According to DFT-r2SCAN, a (11$\bar{2}$16)-oriented surface of strontium oxide (SrO) (No. 194) (remark: on (1 1 −2 16), C next to Sr, H to O) has a r²SCAN co-adsorption energy of adjacent CH$_{4}$ fragments of -0.02 eV.
According to DFT-r2SCAN, the Y$_{2}$Zn$_{16}$In(0001) surface (No. 160) (remark: on the YZn3 side of (0001), next to Y and Zn) has a r²SCAN co-adsorption energy of adjacent CH$_{4}$ fragments of 0.04 eV.